Computed values

compound  symmetry  functional  result
La2W3O12  #15  r2SCAN  unit cell volume 1036 Å³; number of formula units Z 4
Ti2NbSn  P4/mmm  r2SCAN  conventional cell volume (Z = 1) 72.72 Å³; volume per atom 18.18 Å³
Ga2AlPAs2  #156  PBEsol  unit cell volume 131.4 Å³; number of atoms in the cell 6
Y2Zr2O7  #12  PET-MAD-S 1.6 (machine-learned potential)  cell volume 359.5 Å³; number of formula units Z 2
TiIn  #123  r2SCAN  unit-cell volume (2 atoms) 38.70 Å³; volume per atom 19.35 Å³
ZrTi2HfN4  P4mm  PBE  volume of the unit cell 87.24 Å³; number of atoms in the cell 8
Ba4Mn3Ga(P2O7)4  #1  r2SCAN+U  cell volume V 591.4 Å³; number of formula units Z 1
TiNi4Au  #216  OFR2  conventional cell volume (24 atoms) 290.2 Å³
Hf3CuO  #63  r2SCAN  unit cell volume (20 atoms) 315.0 Å³; volume per atom 15.75 Å³
TiTe  P-6m2  PBEsol  cell volume 40.86 Å³; number of atoms in the cell 2
Sn2Mo2S3Te5  #6  PBE+D3(BJ)  volume of the unit cell (12 atoms) 297.0 Å³
MnPd5Cu2  I4/mmm  r2SCAN  cell volume 225.9 Å³; number of formula units Z 2